Simulation summary

Compound; Symmetry; System; Theory; Remark; Computed VBM–CBM gap [eV]; experiment
Br6 Np1 Sn1 Tl1; P-31c; -; hybrid DFT (HSE06); -; 3.3; -
Co1 Ir2 Zn1; -; (110)-cut slab, about 8 Å thick, with Fe for the outermost Co; hybrid DFT (HSE06); -; 0.0; -
Ba3 Fe2 O21 Ta6; C2/c; -; r2SCAN+U; -; 2.7; -
As1 Bi3 Tl4; P-43m; -; hybrid DFT (HSE06); -; 0.0; -
Al1 Cr6 Ge1; Pm-3; -; r2SCAN+SOC; -; 0.0; -
Al1 Ge1 Ti1; Cmmm; -; DFT (r2SCAN); -; 0.0; -
Pd3 Pt1 Ti4; Fmm2; -; DFT (r2SCAN); -; 0.0; -
Be3 Po4 Zn1; Pmn2_1; -; HSE06+D3; -; 2.0; -
B2 Fe5 Hf2 Mo1; P4/mbm; -; DFT (r2SCAN); -; 0.0; -
Br5 Cl6 Sb1; P-1; -; hybrid DFT (HSE06); -; 2.5; -
BaPtMnGa; Cm; -; HSE12s; -; 0.0; -
arsenopyrite-type RuSbTe; -; -; GW (G0W0@r2SCAN); -; 0.9; band gap = 0.5 eV
HgSe; R3m; -; hybrid DFT (HSE06); -; 0.0; HgSe (F-43m): band gap = 0.0 eV (zero-gap material)
Sr2TiRuO6; Fm-3m; -; hybrid DFT (HSE06); doubtful: the run may have ended in a false, metastable or unconverged electronic or spin state; 0.0; -
Ni6 Pd3 Pt1; Cm; Cm order with 41% unlike pairs; hybrid DFT (HSE06); -; 0.0; -
Y7ScO12; C2/c; -; GW (G0W0@r2SCAN); -; 6.1; -